tetragonal TiAlN2(001) [rock salt (100)]/orthorhombic Ba5Sb4(100) interface by r²SCAN+rVV10 with HSE06 band edges (remark: this method failed a lab check: a barrier's change between two metals on one substrate) → n-type barrier height 0.228 eV, p-type barrier height 0.486 eV